Simulation summary

SiTe2 in Ibam, -0.75% biaxial strain in the (001) plane by rVV10 (remark: without LO-TO splitting) => highest optical phonon frequency at Γ 379 cm^-1
Ga2At3 in I41/amd by r2SCAN (remark: doubtful) => formation enthalpy -0.34 eV per atom
Sc6CuAl3 intermetallic in C2/m by r2SCAN => formation enthalpy -0.33 eV per atom
K2YUTe4 (potassium yttrium uranium telluride) in P2/m by r2SCAN+rVV10 => m*h,b 1.1 m_e
AlAs0.125Sb0.875/GaSb on InAs(001) by HSE06 + spin-orbit coupling => electron barrier from AlAs0.125Sb0.875 into GaSb -0.364 eV, hole barrier from AlAs0.125Sb0.875 into GaSb -0.522 eV, calculated bandgap of AlAs0.125Sb0.875 1.497 eV, calculated bandgap of GaSb 0.610 eV
Tl2ZrSe3 (thallium zirconium selenide) in P21/m by HSE06 => calculated minimum direct energy gap 0.87 eV, calculated band-gap energy (incl. SOC) 0.80 eV, calculated smallest direct gap including spin–orbit coupling (SOC) 0.83 eV
Mn3Ni4Zn intermetallic in R-3m by r2SCAN => ε2 at 3 eV excluding the intraband (Drude) term 11, ε2 at 5 eV excluding the intraband (Drude) term 6.9
GeB4O7 in Pmn21 by r2SCAN => maximum phonon frequency 1361 cm^-1, highest zone-centre LO frequency 1361 cm^-1, mean vibrational frequency 645 cm^-1, first-moment Debye temperature 1238 K, largest gap in the vibrational density of states (VDOS) 0 cm^-1, ZPVE 120.0 meV atom⁻¹
MgTi2VO6 (magnesium titanium vanadium oxide) in R3 by r2SCAN+U => maximum phonon frequency 719 cm^-1, highest zone-centre LO frequency 714 cm^-1, mean vibrational frequency 385 cm^-1, first-moment Debye temperature 738 K, largest gap in the vibrational density of states (VDOS) 32 cm^-1, ZPVE 71.5 meV atom⁻¹
AgMg2GaTe4 (silver magnesium gallium telluride) in I-42m, Si at the Ga position (SiGa) by HSE06 => donor level (+1/0) above Ev 1.69 eV, donor level (+1/0) below Ec 0.49 eV, acceptor level (0/-1) above Ev 1.80 eV, acceptor level (0/-1) below Ec 0.37 eV
RbWO(P2O7) in P21/c by r2SCAN+U => electron density-of-states effective mass 5.2 m_e, effective density of states in the conduction band at 300 K 3e+20 cm^-3, gap to the next-higher conduction band in the same spin channel 0.00 eV, absolute energy difference between the majority- and minority-spin conduction band edges 0.44 eV, effective mass of holes 5.3 m_e, hole DOS mass mdh 6.9 m_e
LaZn2In intermetallic in Pmma, (001) surface plane, 7.7 Å film by r2SCAN => surface energy γ 0.64 J/m2
HfTiON2 in I4mm by r2SCAN + spin-orbit coupling => valence-band spin splitting 8 meV, spin-splitting energy ΔE (CB) 0.00 meV, spin-splitting strength α in the conduction band 0.07 eV Å
Al3BP3Sb in Pmm2 by HSE03+SOC => cell volume per atom 20.0 Å³/atom
NiCoP2S6 in C2 by r2SCAN+rVV10 => m*h,b 1.5 m_e, effective hole mass along a direction tilted 17° from the normal to the b–c plane 3.6 m_e, hole effective mass at 17° from the c axis 8.2 m_e
Y2Pt3Al intermetallic in P63/mmc by r2SCAN => width of the energy range where the principal components of Re ε differ in sign 0.00 eV, average interband ε₂ between 800 and 2500 nm 33